Formula	Space group	System	expt.	Functional	Remark	Result
MgSiO3	R32	-	MgSiO3 (enstatite, Pbca): band gap 8.8 eV (300 K, normal-incidence specular reflectance)	HSEsol	-	calculated Eg (direct) 7.321 eV
LiCuTe	R-3m	-	-	r2SCAN+D4 with the gap of HSE06	-	shortest anomalous-dispersion wavelength λ_min of a waveguide 770 nm
wurtzite beryllium monosulfide	P6_3mc	+1.5% biaxial strain in (11-20), no Poisson relaxation	-	SevenNet-l3i5+D3(BJ) (machine-learned potential)	-	softest optical mode frequency at q = 0 (negative if unstable) 148.3 cm⁻¹
Al2Ga2Zn3	P-1	-	-	DFT-r2SCAN	-	size of the Al NMR quadrupolar coupling CQ 3.96 MHz; highest-frequency Al NQR line 1.08 MHz
EuGeSbO6	P312	-	-	DFT-r2SCAN	-	E_hull 0.0 meV atom⁻¹; cohesive energy of the solid 5.01 eV/atom; ρ 6.50 g/cm³; formation energy with SOC -2.166 eV/atom
Sn2PtTe6	P-3m1	-2.4% biaxial strain in the (10-10) plane	-	r2SCAN+rVV10	doubtful	strain energy per atom 6.610 meV atom⁻¹
Si0.75Ge0.25/Si0.90625Sn0.09375 on a (110) Si0.75Ge0.25 substrate	-	-	-	HSE06+SOC	-	calculated band gap Eg of the first layer 1.035 eV
SnTiS3Se (110)	Imm2	10.1 Å thick	-	PET-OMat-S (machine-learned potential)	-	surface energy σ 0.21 J/m^2
Cs(UO2)2(C2O4)2(OH)·H2O	P2_1/m	-	-	DFT-r2SCAN	-	E_hull 52 meV atom⁻¹; cohesive energy of the solid 5.64 eV/atom; ρ 4.07 g/cm³; formation energy with SOC -1.947 eV/atom
titanium(IV) oxide	Pnma	hole carriers	-	r2SCAN+SOC	-	maximum power factor per unit relaxation time (PF/τ) at 300 K 19 ×10¹⁰ W/(m K² s); maximum power factor per unit relaxation time (PF/τ) at 600 K 34 ×10¹⁰ W/(m K² s); maximum power factor per unit relaxation time (PF/τ) at 900 K 40 ×10¹⁰ W/(m K² s)
EuNi2V2O8	R-3	-	-	r2SCAN+U	-	Vzz(Eu) -3.31 ×10²¹ V/m²; electric field gradient asymmetry η at the europium nucleus 0.00; size of the Eu NMR quadrupolar coupling CQ 72.3 MHz; highest-frequency Eu NQR line 21.7 MHz; Vzz(Ni) 0.28 ×10²¹ V/m²; electric field gradient asymmetry η at the nickel nucleus 0.00
TiBi2SrO6	R3	at 12 GPa	-	DFT-HSE06	-	calculated bandgap energy 3.89 eV
SnSrBa2O	Imma	-	-	HSE06+SOC	-	intrinsic carrier concentration at 300 K 3.1e+18 cm⁻³; intrinsic carrier concentration at 600 K 1.3e+19 cm⁻³; intrinsic carrier concentration at 900 K 3e+19 cm⁻³
Hg2CdTe2S	Cmc21	-	-	r2SCAN+SOC	The undoped crystal's own electrons and holes change the coefficient by 10 μV/K or more up to 10¹⁸ per cm³ at 300 K, up to 10¹⁹ at 600 K and up to 10²⁰ at 900 K, and the second set's often at heavier doping and lower temperature too. Those values, of which some even have their sign reversed, hang on the gap, and on giving electrons and holes the same relaxation time. r2SCAN usually makes a gap too narrow. HSE06 gives these bands a gap of 0.47 eV	Seebeck tensor component Saa at 300 K without doping -147 uV/K; Seebeck tensor component Saa at 600 K without doping -113 uV/K; Seebeck tensor component Saa at 900 K without doping -105 uV/K; intrinsic Sbb(300 K) -149 uV/K; intrinsic Sbb(600 K) -109 uV/K; intrinsic Sbb(900 K) -98 uV/K
C20H14CdN16S2	P-1	-	-	r2SCAN+rVV10	-	shortest C–H bond length 1.07 Å; shortest C–N bond length 1.18 Å; shortest C–S bond length 1.62 Å; shortest Cd–N bond length 2.29 Å
Na3VF6	P21/c	-	-	DFT-HSE06	-	high-frequency dielectric constant ε∞ 1.98; RI 1.41; refractive index anisotropy (Δn) 0.007; normal-incidence reflectivity from ε∞ 0.029; electronic dipole polarizability 7.25 Å³ per formula unit